Computed values

CdHgS2 (R-3m)
functional: r²SCAN+D3(BJ)
volume of the conventional unit cell (hexagonal axes): 311.8 Å³
number of formula units Z: 3

ZnTiN2 (zinc titanium nitride) (I-42d)
functional: HSE06
unit cell volume: 191.7 Å³
number of atoms in the cell: 16
volume per atom: 11.98 Å³

PdIn (P6/mmm)
functional: HSE06
conventional cell volume: 122.1 Å³
number of atoms in the cell: 6

SnMoSe5 (Pca21)
functional: r²SCAN+rVV10
unit cell volume: 1381 Å³
number of formula units Z: 8
volume per atom: 24.66 Å³

SiGe7P16 (R-3)
functional: PET-OMat-S (machine-learned potential)
volume of the conventional unit cell (hexagonal axes): 1295 Å³
number of atoms in the cell: 72

GeF4 (C2/c)
functional: r²SCAN+D3(BJ)
remark: doubtful
cell volume (Z = 4): 278.8 Å³
volume per atom: 13.94 Å³

MgVO3 (R-3)
functional: HSE06
unit cell volume (hexagonal axes, 30 atoms): 298.5 Å³

InS (Fm-3m)
functional: HSE12s
unit-cell volume: 177.8 Å³
number of atoms in the cell: 8
volume per atom: 22.22 Å³

MgSnF6 (R-3)
functional: r²SCAN
conventional cell volume (hexagonal axes, Z = 3): 321.6 Å³

LaMoO4 (P-1)
functional: r²SCAN
volume of the conventional unit cell: 164.2 Å³
number of atoms in the cell: 12
volume per atom: 13.68 Å³

NaHTe (P4/nmm)
functional: rev-vdW-DF2
unit cell volume (Z = 2): 156.3 Å³

Hf2AuCuSi4 (P-4m2)
functional: PBEsol
unit cell volume: 124.4 Å³
number of formula units Z: 1